Calculated properties

Task: estimate the r²SCAN result for a-MoAl (atomic ratio Mo:Al = 72:28) (remark: a learned potential made the glass; some cells are partly ordered; this method failed its lab check).
Answer: total thermal conductivity (600 K) 10.9 W/(m K)

Task: estimate the r²SCAN result for a-TiZrNi (atomic ratio Ti:Zr:Ni = 47:27:26) (remark: a learned potential made the glass; this method failed its lab check).
Answer: total thermal conductivity (600 K) 9.20 W/(m K)

Task: estimate the r²SCAN result for a-NiMoB (atomic ratio Ni:Mo:B = 56:21:23) (remark: a learned potential made the glass; this method failed its lab check).
Answer: total thermal conductivity (600 K) 11.3 W/(m K)

Task: estimate the r²SCAN result for amorphous Ta62Si38 (remark: a learned potential made the glass; this method failed its lab check).
Answer: total thermal conductivity (100 K) 1.61 W/(m K), total thermal conductivity (150 K) 2.27 W/(m K), total thermal conductivity (200 K) 2.90 W/(m K), total thermal conductivity (250 K) 3.51 W/(m K), total thermal conductivity (400 K) 5.39 W/(m K) and total thermal conductivity (500 K) 6.67 W/(m K)

Task: estimate the r²SCAN result for amorphous Ni44Pt31B18P7 (remark: a learned potential made the glass; this method failed its lab check).
Answer: total thermal conductivity (100 K) 2.43 W/(m K), total thermal conductivity (150 K) 3.51 W/(m K), total thermal conductivity (200 K) 4.56 W/(m K), total thermal conductivity (250 K) 5.58 W/(m K), total thermal conductivity (400 K) 8.59 W/(m K) and total thermal conductivity (500 K) 10.6 W/(m K)